Simulation summary

crystal; symmetry; system; theory; calculated bandgap [eV]
ordered Mg0.5Hg0.5S; P3m1; +2.25% uniaxial strain along [1-100]; HSE06; 1.45
La3Ni7Pd2; R-3m; -; r2SCAN; 0.00